Within r²SCAN, a (101) slab of L10 FePd is found to have an adsorption energy of O by r2SCAN of -0.521 eV.